DFT results

Mn₄C₂PSe [P6̄m2, #187] / r2SCAN+SOC (remark: another spin order may be lower) / total spin moment 10.56 μB per formula unit
GdIrGe [Pnma, #62] / DFT (r2SCAN) / net magnetic moment 0.00 μB/formula unit
Fe₃Pd₄ [C2/m, #12] / DFT (r2SCAN) / magnetic moment 10.6 μB per formula unit
Cu₇PtP₈N₁₆ [I4̄, #82] / B3LYP / net magnetic moment 0.00 μB per formula unit